Calculated properties

- Rb3MnS3 (P2_1/c, #14): r2SCAN+rVV10 cell volume V (Z = 4) 836.6 Å³